DFT results

compound; space group; method; result
Y5GeAs4; I4/m, no. 87; r²SCAN; "Y 4d PDOS per atom integrated over occupied states 1.9; Ge 4s PDOS per atom integrated over occupied states 1.4; occupied Ge 4s band centre relative to EF -7.51 eV; Ge 4p PDOS per atom integrated over occupied states 3.1; occupied Ge 4p band centre relative to EF -0.97 eV; As 4s PDOS per atom integrated over occupied states 1.5"
K2BaMnV2O8; P-3m1, no. 164; r²SCAN+U; "K 3p PDOS per atom integrated over occupied states 5.9; DOS-weighted average of E − E_VBM over occupied K 3p states -12.20 eV; Ba 5p PDOS per atom integrated over occupied states 5.9; DOS-weighted average of E − E_VBM over occupied Ba 5p states -11.42 eV; Mn 3d PDOS per atom integrated over occupied states 5.1; DOS-weighted average of E − E_VBM over occupied Mn 3d states -2.04 eV"
Mn(SO4)(OH)·2H2O; P2_1/c, no. 14; r²SCAN+U+rVV10; "Mn 3d PDOS per atom integrated over occupied states 4.9; DOS-weighted average of E − E_VBM over occupied Mn 3d states -3.76 eV; H 1s PDOS per atom integrated over occupied states 0.3; DOS-weighted average of E − E_VBM over occupied H 1s states -7.62 eV; S 3p PDOS per atom integrated over occupied states 1.2; DOS-weighted average of E − E_VBM over occupied S 3p states -6.78 eV"
Li2PbHfF8; I-4, no. 82; r²SCAN; "Pb 6s PDOS per atom integrated over occupied states 1.9; DOS-weighted average of E − E_VBM over occupied Pb 6s states -3.83 eV; Pb 6p PDOS per atom integrated over occupied states 0.6; DOS-weighted average of E − E_VBM over occupied Pb 6p states -3.55 eV; Hf 5d PDOS per atom integrated over occupied states 1.4; DOS-weighted average of E − E_VBM over occupied Hf 5d states -4.11 eV"
La2NiRh3Si4; P-4m2, no. 115; r²SCAN; "La 5d PDOS per atom integrated over occupied states 2.2; occupied La 5d band centre relative to EF -2.82 eV; La 4f PDOS per atom integrated over occupied states 0.2; occupied La 4f band centre relative to EF -2.01 eV; Ni 3d PDOS per atom integrated over occupied states 8.8; occupied Ni 3d band centre relative to EF -2.23 eV"
NaAcPdO3; Immm; r²SCAN; "Pd 4d PDOS per atom integrated over occupied states 8.6; DOS-weighted average of E − E_VBM over occupied Pd 4d states -2.51 eV; Ac 6d PDOS per atom integrated over occupied states 1.1; DOS-weighted average of E − E_VBM over occupied Ac 6d states -3.28 eV; Ac 5f PDOS per atom integrated over occupied states 0.5; DOS-weighted average of E − E_VBM over occupied Ac 5f states -2.57 eV"
PdPt4Zn5; P4/mmm, no. 123; r²SCAN; "Pd 4d PDOS per atom integrated over occupied states 9.6; occupied Pd 4d band centre relative to EF -3.18 eV; Pt 5d PDOS per atom integrated over occupied states 9.3; occupied Pt 5d band centre relative to EF -3.43 eV; Zn 3d PDOS per atom integrated over occupied states 10; occupied Zn 3d band centre relative to EF -7.43 eV"
DyNi4Si; Cmmm; r²SCAN; "Dy 5d PDOS per atom integrated over occupied states 2.3; occupied Dy 5d band centre relative to EF -2.98 eV; Ni 3d PDOS per atom integrated over occupied states 8.9; occupied Ni 3d band centre relative to EF -2.07 eV; Si 3p PDOS per atom integrated over occupied states 3.1; occupied Si 3p band centre relative to EF -4.42 eV"
ScHf2Zn9; R-3m, no. 166; r²SCAN; "Sc 3d PDOS per atom integrated over occupied states 2.2; occupied Sc 3d band centre relative to EF -1.53 eV; Hf 5d PDOS per atom integrated over occupied states 3.7; occupied Hf 5d band centre relative to EF -1.82 eV; Zn 3d PDOS per atom integrated over occupied states 10; occupied Zn 3d band centre relative to EF -7.61 eV"
Ti2Ni2Cu2GaAl; P-4m2; r²SCAN; "Ga 4s PDOS per atom integrated over occupied states 1.2; occupied Ga 4s band centre relative to EF -7.53 eV; Ga 4p PDOS per atom integrated over occupied states 2.9; occupied Ga 4p band centre relative to EF -3.49 eV; Al 3p PDOS per atom integrated over occupied states 2.8; occupied Al 3p band centre relative to EF -3.42 eV"
Sc4Hf2C3S3; C2/c, no. 15; r²SCAN; "Sc 3d PDOS per atom integrated over occupied states 1.8; occupied Sc 3d band centre relative to EF -3.36 eV; Hf 5d PDOS per atom integrated over occupied states 2.8; C 2p PDOS per atom integrated over occupied states 3.5; occupied C 2p band centre relative to EF -2.81 eV; S 3p PDOS per atom integrated over occupied states 4.7"
Cs2Pb3F8; C2/m; r²SCAN; "F 2p PDOS per atom integrated over occupied states 5.7; DOS-weighted average of E − E_VBM over occupied F 2p states -2.63 eV"
Bi5O7F; C2/m, no. 12; r²SCAN+rVV10; "Bi 6s PDOS per atom integrated over occupied states 1.7; DOS-weighted average of E − E_VBM over occupied Bi 6s states -8.35 eV; Bi 6p PDOS per atom integrated over occupied states 1.4; DOS-weighted average of E − E_VBM over occupied Bi 6p states -3.53 eV; O 2p PDOS per atom integrated over occupied states 5.0; DOS-weighted average of E − E_VBM over occupied O 2p states -2.59 eV"
Hf3Pd12Ga; P4/mmm, no. 123; r²SCAN; "Ga 4p PDOS per atom integrated over occupied states 1.9; occupied Ga 4p band centre relative to EF -3.94 eV"
Ba7Al4Sb9; Pmmn, no. 59; r²SCAN+rVV10; "Ba 5p PDOS per atom integrated over occupied states 6.0; occupied Ba 5p band centre relative to EF -13.95 eV; Al 3p PDOS per atom integrated over occupied states 2.1; Sb 5s PDOS per atom integrated over occupied states 1.6; occupied Sb 5s band centre relative to EF -8.96 eV; Sb 5p PDOS per atom integrated over occupied states 4.3"
FeMoO4Cl; P4/nmm, no. 129; r²SCAN+U; "Cl 3p PDOS per atom integrated over occupied states 5.6; DOS-weighted average of E − E_VBM over occupied Cl 3p states -0.93 eV"
Ir4Cu2B3; Amm2, no. 38; r²SCAN; "Ir 5d PDOS per atom integrated over occupied states 7.9; occupied Ir 5d band centre relative to EF -3.90 eV; Cu 3d PDOS per atom integrated over occupied states 9.8; occupied Cu 3d band centre relative to EF -2.73 eV; B 2p PDOS per atom integrated over occupied states 2.5; occupied B 2p band centre relative to EF -5.40 eV"
C18H20CoN4O6; P-1, no. 2; r²SCAN+rVV10; "N 2p PDOS per atom integrated over occupied states 3.6; DOS-weighted average of E − E_VBM over occupied N 2p states -6.35 eV; H 1s PDOS per atom integrated over occupied states 0.6; DOS-weighted average of E − E_VBM over occupied H 1s states -7.12 eV; Co 3d PDOS per atom integrated over occupied states 7.2; DOS-weighted average of E − E_VBM over occupied Co 3d states -1.78 eV"
Li2PbGeTe4; Cm, no. 8; r²SCAN+rVV10; "Pb 6s PDOS per atom integrated over occupied states 1.9; DOS-weighted average of E − E_VBM over occupied Pb 6s states -7.86 eV; Pb 6p PDOS per atom integrated over occupied states 1.7; Ge 4s PDOS per atom integrated over occupied states 1.4; DOS-weighted average of E − E_VBM over occupied Ge 4s states -9.32 eV; Ge 4p PDOS per atom integrated over occupied states 2.5"
C4H10N8NiS2; C2/c, no. 15; r²SCAN+rVV10; "H 1s PDOS per atom integrated over occupied states 0.5; DOS-weighted average of E − E_VBM over occupied H 1s states -8.67 eV; S 3p PDOS per atom integrated over occupied states 4.5; DOS-weighted average of E − E_VBM over occupied S 3p states -2.08 eV"
Zn2NiAsO6; C2/c, no. 15; r²SCAN+U; "Zn 3d PDOS per atom integrated over occupied states 9.9; DOS-weighted average of E − E_VBM over occupied Zn 3d states -4.57 eV; Ni 3d PDOS per atom integrated over occupied states 8.1; DOS-weighted average of E − E_VBM over occupied Ni 3d states -3.30 eV; As 4s PDOS per atom integrated over occupied states 0.6; DOS-weighted average of E − E_VBM over occupied As 4s states -9.83 eV"